First-principles data

crystal & symmetry & method & result \\
\hline
Cd2TaNbO7 & Cm & DFT-PBEsol & unit cell volume (Z = 2) 339.1 Å³ \\
Rb₂TiBr₅Cl & I4mm & r²SCAN+rVV10 & unit cell volume 549.2 Å³; number of formula units Z 2; volume per atom 30.51 Å³ \\